First-principles data

We ran DFT-r2SCAN on Ta$_{3}$Al$_{2}$N [P4$_{1}$32] (remark: metallic, and in good metals electrons carry most of the heat) and found that its ratio of bulk modulus to shear modulus is 1.72, its longitudinal speed of sound is 5.84 km s⁻¹, its shear sound velocity is 3.35 km s⁻¹, its v$_{m}$ is 3.72 km s⁻¹, its θ$_{D}$ is 456 K and its minimum lattice thermal conductivity κ$_{min}$ is 1.2 W/(m K). When β-SbO2 [C2/c] is calculated with DFT-r2SCAN, the ratio of bulk modulus to shear modulus is 1.38, the longitudinal speed of sound is 5.54 km s⁻¹, the shear sound velocity is 3.36 km s⁻¹, the v$_{m}$ is 3.72 km s⁻¹, the θ$_{D}$ is 472 K and the minimum lattice thermal conductivity κ$_{min}$ is 1.2 W/(m K). We ran DFT-r2SCAN on ScRuAl [I4mm] and found that its ratio of bulk modulus to shear modulus is 1.71, its longitudinal speed of sound is 6.42 km s⁻¹, its shear sound velocity is 3.68 km s⁻¹, its v$_{m}$ is 4.09 km s⁻¹, its θ$_{D}$ is 480 K and its minimum lattice thermal conductivity κ$_{min}$ is 1.2 W/(m K). We ran DFT-r2SCAN on Ca$_{5}$SnS$_{6}$ [C2/m] and found that its ratio of bulk modulus to shear modulus is 1.56, its longitudinal speed of sound is 6.12 km s⁻¹, its shear sound velocity is 3.60 km s⁻¹, its v$_{m}$ is 3.99 km s⁻¹, its θ$_{D}$ is 414 K and its minimum lattice thermal conductivity κ$_{min}$ is 0.90 W/(m K).